r2SCAN+U predicts that CrSr₂SbO₆ (P2₁/c) has an electron effective mass at 7° from c* of 0.69 m_e, an electron m* (∥ b) of 0.76 m_e and an electron effective mass in a direction tilted 7 degrees from the a axis of 0.77 m_e.
r2SCAN+U gives CoMn2O4 (P1) an electron effective mass along [11̄1̄] of 4.3 m_e and an electron effective mass at 17° from [011̄] of 50 m_e.
r2SCAN gives Ir₄RaS₈ (C2/m) an effective electron mass at 17° to the c direction of 1.5 m_e, an electron m* (∥ b) of 1.7 m_e and an effective mass of conduction electrons along a direction inclined 17° to the reciprocal lattice vector a* of 2.6 m_e.
r2SCAN+rVV10 gives Sm₂BaS₄ (Pnma) an electron m* (∥ b) of 0.35 m_e, an electron effective mass along c of 0.62 m_e and a me*[100] of 1.0 m_e.
r2SCAN+rVV10 gives Cs3Cd2SnCl9 (P-3m1) a me* (∥ ab) of 0.34 m_e and an electron effective mass along c of 0.27 m_e.
r2SCAN+rVV10 gives PtPdBr₆ (P3̄1m) a me* (∥ ab) of 9.7 m_e and an electron effective mass along c of 2.7 m_e.
r2SCAN+rVV10 gives K3Tl3GeBr8 (R-3m) a me* (∥ ab) of 0.82 m_e and an electron effective mass along c of 0.46 m_e.
r2SCAN gives Zn2SiSe4 (I-42m) a me* (∥ ab) of 0.19 m_e and an electron effective mass along c of 0.41 m_e.
r2SCAN+rVV10 gives C₈H₇IO (Cc) an electron effective mass in a direction tilted 15 degrees from the a axis of 8.6 m_e, an electron m* (∥ b) of 23 m_e and an electron effective mass at 15° from c* of 26 m_e.
r2SCAN predicts that NaLi₂N₂H₃ (Pm) has an electron effective mass at 7° from [101̄] of 0.43 m_e, an electron m* (∥ b) of 0.48 m_e and an electron effective mass at 20° from [101] of 0.59 m_e.
r2SCAN predicts that TaPaLi₂O₆ (P2₁/c) has an electron effective mass at 12° from c* of 6.3 m_e, an electron m* (∥ b) of 10 m_e and an electron effective mass in a direction tilted 12 degrees from the a axis of 11 m_e.
r2SCAN+rVV10 gives Se (C222₁) an electron effective mass along c of 0.78 m_e, a me*[100] of 0.80 m_e and an electron m* (∥ b) of 1.2 m_e.
r2SCAN+rVV10 predicts that TiPu₃Tl₃S₈ (R3̄m) has a me* (∥ ab) of 0.38 m_e and an electron effective mass along c of 14 m_e.
r2SCAN predicts that ordered Mg₀.₂₅Cd₀.₇₅O (Cmmm) has a me*[100] of 0.20 m_e, an electron m* (∥ b) of 0.20 m_e and an electron effective mass along c of 0.20 m_e.
r2SCAN+rVV10 predicts that WV₂Se₄S₂ (P3m1) has a me* (∥ ab) of 0.64 m_e.
r2SCAN+rVV10 predicts that NpTl₂Li₂Se₄ (C2/m) has an electron m* (∥ b) of 3.8 m_e and an electron effective mass in a direction tilted 6 degrees from the a axis of 9.6 m_e.
r2SCAN gives PuNp₄S₁₀ (I4/m) a me* (∥ ab) of 9.2 m_e and an electron effective mass along c of 4.7 m_e.
r2SCAN+rVV10 gives UPr₂Ba₃As₆ (C2/m) an electron m* (∥ b) of 11 m_e, an electron effective mass in a direction tilted 3 degrees from the a axis of 13 m_e and an electron effective mass at 3° from c* of 20 m_e.
r2SCAN predicts that TaLaSr₂N₄ (Pmn2₁) has an electron effective mass along c of 0.68 m_e, an electron m* (∥ b) of 1.1 m_e and a me*[100] of 1.5 m_e.
r2SCAN+rVV10 gives ordered Cs₁.₅Li₀.₅MgBr₄ (P3̄m1) a me* (∥ ab) of 0.38 m_e and an electron effective mass along c of 0.37 m_e.
r2SCAN predicts that MgKP (P4/nmm) has a me* (∥ ab) of 0.23 m_e and an electron effective mass along c of 0.29 m_e.
r2SCAN+rVV10 predicts that DyLa₂Tl₃Se₆ (C2/m) has an electron effective mass in a direction tilted 8 degrees from the a axis of 0.63 m_e, an electron m* (∥ b) of 1.0 m_e and an electron effective mass at 8° from c* of 2.3 m_e.
r2SCAN gives Li2Pb3HfS6 (C2/m) an electron effective mass at 14° from [101] of 0.59 m_e, an electron effective mass at 14° from [101̄] of 0.85 m_e and an electron m* (∥ b) of 1.4 m_e.
r2SCAN gives Li2CdCl4 (Imma) an electron m* (∥ b) of 0.43 m_e, a me*[100] of 0.45 m_e and an electron effective mass along c of 0.48 m_e.